DFT results

According to r2SCAN, hexagonal Ta2CP [P63/mmc, no. 194] has a unit cell volume of 107.8 Å³, a number of formula units Z of 2 and a volume per atom of 13.47 Å³.
According to LDA, rhombohedral double perovskite Ba2BiTaO6 has a unit cell volume (hexagonal axes, 30 atoms) of 458.6 Å³.
According to MACE-MPA-0 (machine-learned potential), trigonal In5Ga2ScN8 [P3m1, no. 156] has a volume of the unit cell (16 atoms) of 237.1 Å³.
At the r2SCAN level, monoclinic Y2CoIr2Au [C2/m, no. 12] shows a volume of the unit cell of 215.7 Å³ and a number of formula units Z of 2.
According to HSE06, tetragonal AgCuGa2Se4 [I-42m, no. 121] has a unit cell volume of 376.7 Å³, a number of formula units Z of 2 and a volume per atom of 23.55 Å³.
According to r2SCAN, trigonal ThNi5H6 [P3m1, no. 156] has a volume of the unit cell (12 atoms) of 99.96 Å³ and a volume per atom of 8.330 Å³.
At the BEEF-vdW level, monoclinic Cd3Ga3Bi3SeS2 [Cm, no. 8] shows a cell volume (24 atoms) of 749.8 Å³ and a volume per atom of 31.24 Å³.
According to MACE-MPA-0 (machine-learned potential), orthorhombic BeSiCO [I212121, no. 24] has a unit-cell volume of 149.4 Å³, a number of atoms in the cell of 16 and a volume per atom of 9.339 Å³.
At the PBEsol level, triclinic Sr2Te3 [P-1, no. 2] shows a unit-cell volume of 179.7 Å³, a number of formula units Z of 1 and a volume per atom of 35.95 Å³.
According to rev-vdW-DF2, monoclinic MoSeTe [C2/m, no. 12] has a unit cell volume of 274.4 Å³ and a number of formula units Z of 4.
At the LDA level, tetragonal Li2ClF [P4/mmm, no. 123] shows a volume of the conventional unit cell (4 atoms) of 48.32 Å³ and a volume per atom of 12.08 Å³.
At the r2SCAN level, Mg4Pd3In [P4/mmm] shows a cell volume V of 136.4 Å³ and a number of formula units Z of 1.